DFT results

La2Ca3Si4 (11-1) (space group P21/c), top layer half a layer of Ca, then La, from the bulk band edges by r²SCAN -> valence band maximum below the vacuum level 2.51 eV
PaHTeI (space group R3m) by r²SCAN+rVV10 -> volume magnetization μ_0M 0.11 T
SrY3In4 (space group P4/mmm) by r²SCAN -> Y 4d orbital occupancy per atom 2.1, occupied Y 4d band center relative to the Fermi level -1.94 eV, In 5s orbital occupancy per atom 1.3, occupied In 5s band center relative to the Fermi level -5.68 eV, In 5p orbital occupancy per atom 2.3, occupied In 5p band center relative to the Fermi level -1.95 eV
Y2ZrSe5 (space group Pnma) by HSE06 -> theoretical smallest direct gap 1.63 eV, theoretical band gap including spin-orbit coupling 1.55 eV
YOF (101) (space group Pnma), top layer F (out of YF), then Y (out of YF) and O, from the bulk band edges by HSE06 -> valence band maximum below the vacuum level 6.72 eV
SrGaNbO5 (space group C2/c), holes by r²SCAN with spin–orbit coupling -> S (300 K, doping 1e+18 cm⁻³) 702 μV/K, S (300 K, doping 1e+19 cm⁻³) 504 μV/K, S (300 K, doping 1e+20 cm⁻³) 308 μV/K, S (300 K, doping 1e+21 cm⁻³) 127 μV/K
PbBaF6 (space group R-3m) by r²SCAN -> average Bader charge of Ba 1.79 e, average Bader charge of Pb 2.49 e, average Bader charge of F -0.71 e
C12H24MnN10O8 (space group P-1) by r²SCAN+rVV10 -> enthalpy of formation -0.43 eV per atom
GaZnScCa (space group F-43m) by r²SCAN -> DOS at the Fermi level 0.46 per eV per atom
ZrMg15 (space group P-6m2) by r²SCAN -> Drude plasma frequency 3.84 eV, square root of the mean-square Fermi velocity 5.42 ×10⁵ m/s, λ × ρ_0 20.5 ×10⁻¹⁶ Ω m², ω_p,min 3.22 eV, maximum plasma frequency 4.12 eV, ρλ along the most favorable axis 18.2 ×10⁻¹⁶ Ω m²
KAgB2Cl8 (space group R-3) by r²SCAN -> average Bader charge of K 0.90 e, average Bader charge of Ag 0.67 e, average Bader charge of B 2.04 e, average Bader charge of Cl -0.71 e
LiFe4CrO8 (space group C2/m) by HSE06 -> theoretical smallest direct gap 3.17 eV